Calculated properties

Within r²SCAN, Cu₂ScSi₂ (I4/mmm, no. 139) is found to have a volume of the unit cell of 145.0 Å³, a number of atoms in the cell of 10 and a volume per atom of 14.50 Å³.

FeMgSb₆ (C2/m, no. 12) was studied in r2SCAN+rVV10, where its volume of the unit cell (Z = 4) equals 886.1 Å³.

Within GGA-PBEsol, MgSnN2 (P3m1) is found to have a volume of the unit cell of 56.15 Å³ and a number of formula units Z of 1.

BiTeSe4 (P2/m) was studied in r2SCAN+D3(BJ), where its volume of the unit cell (6 atoms) equals 165.5 Å³.

Mg3Au (P63/mmc) was studied in GGA-PBEsol, where its volume of the unit cell equals 158.8 Å³ and its number of formula units Z equals 2.

C₁₆H₁₂N₈S₂ (P1̄, no. 2) was studied in r2SCAN+D3(BJ)-ATM, where its volume of the unit cell (38 atoms) equals 391.1 Å³.

Within rev-vdW-DF2, NaAsSeS (Pm, no. 6) is found to have a volume of the unit cell (Z = 1) of 94.60 Å³.

MnPtCr2O8 (Cmmm) was studied in r2SCAN+U, where its volume of the unit cell equals 235.2 Å³ and its number of formula units Z equals 2.

Within SCAN+rVV10, CdZnMg₂O₄ (I4̄, no. 82) is found to have a volume of the unit cell of 202.9 Å³ and a number of formula units Z of 2.

Cu₅Ni₂ (C2/c, no. 15) was studied in SevenNet-l3i5 (machine-learned potential), where its volume of the unit cell equals 320.7 Å³, its number of formula units Z equals 4 and its volume per atom equals 11.45 Å³.

GaBaBO₄ (Pnma, no. 62) was studied in GGA-PBEsol, where its volume of the unit cell (28 atoms) equals 345.7 Å³ and its volume per atom equals 12.35 Å³.

Sc₂SnSe₂Te₂ (P1, no. 1) was studied in HSE06, where its volume of the unit cell (14 atoms) equals 396.6 Å³ and its volume per atom equals 28.33 Å³.

GaMn₃ (P6₃/mmc, no. 194) was studied in SevenNet-0 (machine-learned potential), where its volume of the unit cell equals 95.71 Å³ and its number of atoms in the cell equals 8.

Within r2SCAN+SOC, CuTh₂ (I4/mcm, no. 140) is found to have a volume of the unit cell (12 atoms) of 305.5 Å³ and a volume per atom of 25.46 Å³.

Within r²SCAN, Bi₂Mn₂Ca (P2₁/m, no. 11) is found to have a volume of the unit cell of 264.9 Å³, a number of formula units Z of 2 and a volume per atom of 26.49 Å³.

W₂AlInO₈ (P3̄m1, no. 164) was studied in HSE06, where its volume of the unit cell equals 203.7 Å³ and its number of formula units Z equals 1.